DFT results

Pt5HgZn4(001) surface in No. 123 / DFT (r2SCAN) / E_surf: 1.06 J/m^2
Hg3O(NO3)N in No. 156 / r²SCAN+D4 / volumetric mass density: 8.41 g cm⁻³ / signed distance to the hull of all other phases (positive above): 221 meV per atom
La4RhZn3 in P4/mmm / DFT (r2SCAN) / average Bader volume of La: 24.4 Å³ / average Bader volume of Rh: 27.0 Å³ / average Bader volume of Zn: 26.7 Å³
monoclinic digallium triselenide / Boltzmann equation in r²SCAN / relative coherence contribution to the lattice thermal conductivity at 300 K (BTE, r2SCAN): 2.00 % / anisotropy factor κ_lat(max)/κ_lat(min) at T = 300 K from the BTE with the r2SCAN meta-GGA: 1.45 / lowest principal lattice thermal conductivity at 300 K from the phonon Boltzmann equation with r2SCAN force constants: 4.42 W/mK / mean ratio of phonon line width to phonon frequency at 300 K (DFT-BTE, r2SCAN): 1.00 % / r2SCAN direction-averaged lattice thermal conductivity κ_L at 300 K: 5.3 W/mK [lab value: Ga2Se3 (defect zinc blende, F-43m): thermal conductivity = 0.51 W/(m K) (lattice part)]
ScAlB4 in No. 65 / DFT (r2SCAN) / incompressibility: 192 GPa
C15H12N2O4S in P-1 / r²SCAN+rVV10 shifted to the HSE06 gap / static index of refraction (electronic only): 1.99 / clamped-ion dielectric permittivity ε(∞): 3.96 / RI at 589 nm: 2.39 / long-wavelength Δn: 0.771 / birefringence at 589 nm: 1.611 / photon energy hν at the 1 per micron onset of direct absorption: 2.40 eV
BaMgSi in No. 62, temperature: 60 / hybrid DFT (HSE06) / κ_L along the highest-κ_L direction (BTE, HSE06, 60 K): 33.64 W/mK / isotopically pure mean κ_L at 60 K (HSE06, BTE): 30.09 W/mK / four-phonon scattering rate normalized to the total rate for heat-carrying phonons at 60 K (BTE at the HSE06 level): 1.5 % / Λ_50 at 60 K (phonon BTE, HSE06): 674.3 nm / BTE-calculated a-axis lattice thermal conductivity κ_L at T = 60 K at the HSE06 level: 31.69 W/mK / bb component of the lattice thermal conductivity tensor at 60 K (BTE with HSE06 force constants): 33.64 W/mK
amorphous Al2O3, Ba(Al) center, mean over sites / hybrid DFT (HSE06) (remark: this method missed its lab check; a learned potential made the glass; only 2 of 6 sites gave a value) / vertical charge transition level above the VBM, charge -1 to 0: -0.10 eV / vertical charge transition level below the CBM, charge -1 to 0: 5.39 eV